Computed values

hexagonal Tm(0001)/trigonal Pr2O3(0001), fit 2; r2SCAN+rVV10 (remark: this method failed a lab check: work of separation); work of separation 1.64 J/m2
Pm-3m HoTl(111) on P21/c La2Si2O7(001); r2SCAN+rVV10 (remark: this method failed a lab check: work of separation); work of separation 2.01 J/m2
cubic NdZn(100)/hexagonal WC(10-10), fit 2; r2SCAN+rVV10; work of separation 3.53 J/m2; minimum atom–atom distance between film and substrate 2.39 Å; work function difference (film minus the substrate) -2.41 eV
Pnma SrCaGe(100) on P2/c ZnWO4(010); r2SCAN+rVV10; work of separation 1.12 J/m2; minimum atom–atom distance between film and substrate 2.32 Å; interfacial dipole -1.81 eV
hexagonal Pd2Si(11-21)/cubic ZnTe(110); r2SCAN+rVV10 (remark: this method failed a lab check: work of separation); work of separation 0.87 J/m2
trigonal AlAsO4(01-12)/monoclinic InNbO4(010); r2SCAN+rVV10; work of separation 1.32 J/m2; minimum atom–atom distance between film and substrate 1.89 Å
Cm B4C(010) on R-3 Zn2SiO4(11-20); r2SCAN+rVV10; work of separation 3.37 J/m2; minimum atom–atom distance between film and substrate 1.43 Å; interfacial dipole -0.89 eV
Fm-3m KI(110) on F-43m LiAlGe(110); r2SCAN+rVV10; work of separation 0.294 J/m2; minimum atom–atom distance between film and substrate 2.75 Å; interfacial dipole -0.763 eV
cubic Ge(110)/orthorhombic Sr3As4(010); r2SCAN+rVV10; work of separation 0.955 J/m2; minimum atom–atom distance between film and substrate 2.46 Å; interfacial dipole 1.42 eV
cubic TiNiSn(110)/cubic InP(110); r2SCAN+rVV10; work of separation 2.56 J/m2; minimum atom–atom distance between film and substrate 2.21 Å; interfacial dipole 0.0606 eV
Fm-3m GeTe(110) on I41/amd ScPO4(100); r2SCAN+rVV10; work of separation 0.543 J/m2; minimum atom–atom distance between film and substrate 2.26 Å; interfacial dipole -0.0917 eV
Fd-3m Co3O4(100) on P4mm BaTiO3(100); r2SCAN+rVV10; work of separation 2.41 J/m2; minimum atom–atom distance between film and substrate 1.78 Å; interfacial dipole -0.599 eV
cubic ZnGa2O4(111)/orthorhombic CaNb2O6(100); r2SCAN+rVV10; work of separation 2.55 J/m2; minimum atom–atom distance between film and substrate 1.99 Å; interfacial dipole 3.03 eV
Fm-3m Th(110) on P63/mmc Na3As(10-10), fit 2; r2SCAN+rVV10 (remark: this method failed a lab check: work of separation); work of separation 0.765 J/m2
cubic SrZrO3(100)/cubic Si(110), fit 2; r2SCAN+rVV10; work of separation 1.19 J/m2; minimum atom–atom distance between film and substrate 1.72 Å; interfacial dipole -4.21 eV
Ir(111) in contact with YPO4(100) (zircon type); r2SCAN+rVV10 (remark: this method failed a lab check: a work of adhesion's change between two substrates); work of separation 0.85 J/m2; work of adhesion (limited to the metal's work of cohesion) 0.85 J/m2; Young–Dupré contact angle 135 deg
cubic Ge(110)/tetragonal AlInAs2(112) [zincblende (110)], fit 2; r2SCAN+rVV10; work of separation 1.88 J/m2; d_min across the interface 2.47 Å; interfacial dipole 0.22 eV
P-6m2 TaN(10-10) on Fm-3m Rh(100); r2SCAN+rVV10; work of separation 3.57 J/m2; minimum atom–atom distance between film and substrate 2.05 Å; work function difference (film minus the substrate) 0.244 eV
rhombohedral RbYS2(10-14)/orthorhombic Ag2SiO3(011); r2SCAN+rVV10; work of separation 1.25 J/m2; minimum atom–atom distance between film and substrate 2.25 Å; interfacial dipole -0.840 eV
Mo(110) in contact with BaO(110) (rock salt type); r2SCAN+rVV10 (remark: this method failed a lab check: a work of adhesion's change between two substrates); work of separation 1.63 J/m2; work of adhesion (limited to the metal's work of cohesion) 1.63 J/m2; Young–Dupré contact angle 121 deg
tetragonal CuAlS2(110)/cubic BeSe(110); r2SCAN+rVV10; work of separation 1.44 J/m2; d_min across the interface 2.06 Å; interfacial dipole 0.07 eV
orthorhombic Pd3B(010)/rhombohedral GeSb2Te4(0001); r2SCAN+rVV10 (remark: this method failed a lab check: work of separation); work of separation 1.49 J/m2
orthorhombic Ag5SbS4(010)/cubic AlP(110); r2SCAN+rVV10; work of separation 1.03 J/m2; minimum atom–atom distance between film and substrate 2.30 Å; interfacial dipole 0.48 eV
cubic SrHg(110)/cubic SrF2(110), fit 2; r2SCAN+rVV10 (remark: this method failed a lab check: work of separation); work of separation 0.860 J/m2